First-principles data

At the r2SCAN meta-GGA level, Al<sub>2</sub>CaSiO<sub>6</sub> [C2, No. 5] (remark: signs depend on the cell's orientation) shows a linear electro-optic coefficient r<sub>22</sub> of 0.49 pm/V, a linear electro-optic coefficient r<sub>43</sub> of -0.47 pm/V, a linear electro-optic coefficient r<sub>32</sub> of -0.44 pm/V, a linear electro-optic coefficient r<sub>63</sub> of -0.06 pm/V, a linear electro-optic coefficient r<sub>12</sub> of -0.04 pm/V and a linear electro-optic coefficient r<sub>41</sub> of -0.04 pm/V.
At the r2SCAN meta-GGA level, BiMg2InO6 [R3] (remark: signs depend on the cell's orientation) shows a linear electro-optic coefficient r<sub>13</sub> of 2.85 pm/V, a linear electro-optic coefficient r<sub>11</sub> of -1.64 pm/V, a linear electro-optic coefficient r<sub>33</sub> of -1.30 pm/V, a linear electro-optic coefficient r<sub>22</sub> of 1.16 pm/V, a linear electro-optic coefficient r<sub>41</sub> of 0.14 pm/V and a linear electro-optic coefficient r<sub>51</sub> of 0.01 pm/V.
At the r2SCAN meta-GGA level, Al<sub>2</sub>CaSi<sub>6</sub>O<sub>16</sub> [P1, No. 1] (remark: signs depend on the cell's orientation) shows a linear electro-optic coefficient r<sub>53</sub> of -0.09 pm/V, a linear electro-optic coefficient r<sub>21</sub> of -0.06 pm/V, a linear electro-optic coefficient r<sub>42</sub> of 0.05 pm/V, a linear electro-optic coefficient r<sub>11</sub> of 0.05 pm/V, a linear electro-optic coefficient r<sub>43</sub> of -0.03 pm/V and a linear electro-optic coefficient r<sub>62</sub> of -0.02 pm/V.
According to r2SCAN and r2SCAN+rVV10, BaBi2F12 [P1] (remark: signs depend on the cell's orientation) has a linear electro-optic coefficient r<sub>33</sub> of -4.36 pm/V, a linear electro-optic coefficient r<sub>13</sub> of -3.73 pm/V, a linear electro-optic coefficient r<sub>23</sub> of -3.09 pm/V, a linear electro-optic coefficient r<sub>12</sub> of 2.57 pm/V, a linear electro-optic coefficient r<sub>11</sub> of 2.39 pm/V and a linear electro-optic coefficient r<sub>51</sub> of -1.81 pm/V.
According to r2SCAN and r2SCAN+rVV10, AlInMgTe<sub>4</sub> [I-4, No. 82] (remark: signs depend on the cell's orientation) has a linear electro-optic coefficient r<sub>63</sub> of -4.95 pm/V, a linear electro-optic coefficient r<sub>41</sub> of -3.98 pm/V, a linear electro-optic coefficient r<sub>13</sub> of 1.32 pm/V and a linear electro-optic coefficient r<sub>51</sub> of 1.27 pm/V.
At the r2SCAN meta-GGA level, half-Heusler RhScTe (remark: signs depend on the cell's orientation) shows a linear electro-optic coefficient r<sub>41</sub> of 5.49 pm/V.
At the r2SCAN meta-GGA level, WZn<sub>2</sub>MgO<sub>6</sub> [R3, No. 146] (remark: signs depend on the cell's orientation) shows a linear electro-optic coefficient r<sub>33</sub> of -13.9 pm/V, a linear electro-optic coefficient r<sub>51</sub> of -2.99 pm/V, a linear electro-optic coefficient r<sub>13</sub> of -2.51 pm/V, a linear electro-optic coefficient r<sub>41</sub> of -0.79 pm/V, a linear electro-optic coefficient r<sub>22</sub> of 0.61 pm/V and a linear electro-optic coefficient r<sub>11</sub> of -0.34 pm/V.
At the r2SCAN and r2SCAN+rVV10 level, MgGaAlTe2Se2 [P1] (remark: signs depend on the cell's orientation) shows a linear electro-optic coefficient r<sub>41</sub> of -4.00 pm/V, a linear electro-optic coefficient r<sub>52</sub> of -3.87 pm/V, a linear electro-optic coefficient r<sub>63</sub> of -3.42 pm/V, a linear electro-optic coefficient r<sub>43</sub> of -1.72 pm/V, a linear electro-optic coefficient r<sub>22</sub> of -1.48 pm/V and a linear electro-optic coefficient r<sub>32</sub> of -1.27 pm/V.